Simulation summary

BaNp4O12 (barium neptunium oxide) in C2/m, No. 12 was studied in r²SCAN+U, where its number of electrons in occupied 2p states per O atom equals 4.5 and its centre of gravity of the occupied O 2p states with respect to the top of the valence band equals -2.84 eV.

Within DFT (r2SCAN), germanium oxide (GeO2) in Pna2_1, No. 33 is found to have a density of states effective mass for electrons of 0.48 m_e, a N_c at room temperature of 8.2e+18 cm^-3, an energy separation to the next conduction band of 2.65 eV, a hole effective mass of 6.6 m_e, a valence band DOS mass of 12 m_e and a N_v at room temperature of 1.1e+21 cm^-3.